DFT results

* vacancy-ordered double perovskite rubidium hexachlorotitanate: r2SCAN+rVV10 unit cell volume 955.1 Å³, number of atoms in the cell 36
* C18H22Al2O4Se2 (P-1): HSE06+D3 cell volume (Z = 1) 533.6 Å³, volume per atom 11.12 Å³
* HfPdCuSn (F-43m): TM unit-cell volume (16 atoms) 266.5 Å³
* Hf5C4N (R-3m): MACE-MPA-0 (machine-learned potential) unit cell volume (hexagonal axes, Z = 3) 371.0 Å³, volume per atom 12.37 Å³
* BaAgGa6 (P4/mmm): PBEsol volume of the conventional unit cell (8 atoms) 163.9 Å³
* Cs2PbSnBr4Cl2 (I4/mmm): PET-MAD-S 1.6 (machine-learned potential) volume of the conventional unit cell (20 atoms) 778.3 Å³, volume per atom 38.91 Å³
* NiCu3 (I4/mmm): PBEsol volume of the conventional unit cell (16 atoms) 176.7 Å³
* InGa6P7 (R3m): GFN1-xTB (tight binding) conventional cell volume (hexagonal axes) 958.7 Å³, number of atoms in the cell 42
* Pd3Te2 (R32): r2SCAN unit cell volume (hexagonal axes, 15 atoms) 322.8 Å³
* In4GaAlAs6 (Cm): PBE conventional cell volume 660.6 Å³, number of formula units Z 2, volume per atom 27.53 Å³
* YThAu2 (Amm2): r2SCAN cell volume V 201.8 Å³, number of formula units Z 2, volume per atom 25.23 Å³
* Er2GdAl2 (Pnnm): PBE+U unit cell volume (20 atoms) 513.4 Å³, volume per atom 25.67 Å³
* cobalt(II) hexafluoroantimonate (P-1): r2SCAN+rVV10 unit cell volume (Z = 1) 191.3 Å³
* Si5GeSn4 (R3m): r2SCAN unit cell volume (hexagonal axes, 30 atoms) 778.8 Å³
* Ca2Co2AgAuGe4 (C222): HSE12s (remark: not the ground state; doubtful) cell volume 387.0 Å³, number of formula units Z 2
* Sc6InN7 (Immm): HISS conventional cell volume (Z = 2) 318.9 Å³, volume per atom 11.39 Å³
* Hf2GaSb3 (P-4m2): r2SCAN unit-cell volume (Z = 1) 132.7 Å³, volume per atom 22.11 Å³
* SrSb (Immm): r2SCAN conventional cell volume (8 atoms) 319.1 Å³
* LiCo2O3 (C2/c): PBEsol unit cell volume 398.0 Å³, number of atoms in the cell 48
* γ-Ge3N4 (Fd-3m): SevenNet-0 (machine-learned potential) unit-cell volume 575.3 Å³, number of formula units Z 8, volume per atom 10.27 Å³
* MgHg3S4 (P3m1): r2SCAN cell volume 201.6 Å³, number of formula units Z 1, volume per atom 25.20 Å³
* Zr2AgCu3 (P3m1): r2SCAN volume of the unit cell 99.40 Å³, number of atoms in the cell 6, volume per atom 16.57 Å³
* SnSi4C (Imm2): r2SCAN conventional cell volume (Z = 2) 222.2 Å³, volume per atom 18.52 Å³
* CdZnSi2Sb4 (I-4): HSE06 cell volume V 462.5 Å³, number of atoms in the cell 16